Sn2GeS2Se4, Bi substituting for Sn in a sheet, 16.7% Bi; DFT-HSE06 (remark: doubtful: a missing or small moment may come from starting with too little spin, or none); computed gap between filled and empty levels 0.000 eV
PdSnS4 in C2/m, no. 12, Br_{S} (next to 1 Pd and 2 Sn), 1 of 36 replaced; HSE06+D3(BJ); computed gap between filled and empty levels 1.032 eV; net spin moment of the cell 1 μB; largest spin moment on one atom 0.396 μB